Calculated properties

DFT (r2SCAN) predicts that the (001) surface of TaPd2Cu (Pmmn) (remark: on (001), O next to Ta, H to Pd and Ta) has a barrier to splitting adsorbed H2O in r2SCAN of 0.59 eV, an energy of H2O's fragments side by side in r2SCAN of -1.07 eV and a transition-state energy for splitting H2O in r2SCAN of -0.13 eV.